DFT results

Task: estimate the DFT (r2SCAN) result for DyMgSn (#139).
Answer: phonon energy at which the cumulative resistivity at 77 K reaches 50% of its total 14 meV

Task: estimate the PBEsol+SOC result for InSb2Te4 (#166).
Answer: phonon energy at which the cumulative resistivity at 77 K reaches 50% of its total 9.1 meV

Q: What does PBEsol+SOC give for BaSn3 (#194)?
A: The phonon energy at which the cumulative resistivity at 77 K reaches 50% of its total is 8.0 meV.

Task: estimate the PBEsol+SOC result for Nb3Au2 (#139).
Answer: phonon energy at which the cumulative resistivity at 77 K reaches 50% of its total 14 meV

Q: What does DFT (r2SCAN) give for Hf3AlN (#63)?
A: The phonon energy at which the cumulative resistivity at 77 K reaches 50% of its total is 14 meV.

Task: estimate the PBEsol+SOC result for MgPdPt4Sb (#123).
Answer: phonon energy at which the cumulative resistivity at 77 K reaches 50% of its total 10 meV

Task: estimate the DFT (r2SCAN) result for CrP2 (#12).
Answer: phonon energy at which the cumulative resistivity at 77 K reaches 50% of its total 26 meV

Q: What does DFT (r2SCAN) give for BaPd4B (#62)?
A: The phonon energy at which the cumulative resistivity at 77 K reaches 50% of its total is 9.7 meV.

Task: estimate the DFT (r2SCAN) result for YAgSn (#186).
Answer: phonon energy at which the cumulative resistivity at 77 K reaches 50% of its total 10 meV